{"formula": "FrMnP4O12", "sg": "P21", "xc": "r2SCAN+U", "formation energy per atom [eV atom⁻¹]": -2.40}
{"formula": "ScSiO", "sg": "R-3m", "xc": "SevenNet-0 (machine-learned potential)", "formation energy per atom [eV atom⁻¹]": -2.09}
{"formula": "SbO2H5F6", "sg": "P-1", "xc": "r2SCAN+rVV10", "formation energy per atom [eV atom⁻¹]": -1.84}
{"formula": "HfTiZnN", "sg": "Cmcm", "xc": "DFT (r2SCAN)", "formation energy per atom [eV atom⁻¹]": -1.18}
{"formula": "Cs4SrH6", "sg": "R-3c", "xc": "r2SCAN+rVV10", "formation energy per atom [eV atom⁻¹]": -0.37}
{"formula": "BaAu2SiS3Se", "sg": "C2", "case": "C2 order with 40% unlike pairs", "xc": "DFT-PBEsol", "formation energy per atom [eV atom⁻¹]": -0.82}
{"formula": "LaYSi3", "sg": "Cmcm", "xc": "DFT (r2SCAN)", "formation energy per atom [eV atom⁻¹]": -0.78}
{"formula": "Ag6InBi", "sg": "P-6m2", "xc": "DFT (r2SCAN)", "formation energy per atom [eV atom⁻¹]": 0.03}